r²SCAN+D4 gives trigonal Ta$_2$CSe$_2$ in P$\bar{3}$m1 an energy above competing phases of -64 meV/atom and a states at Fermi level of 0.17 per eV per atom.

r²SCAN+rVV10 predicts that CsSc16Hf12B6S24 in P2/m has an energy above competing phases of 30 meV/atom and a states at Fermi level of 0.36 per eV per atom.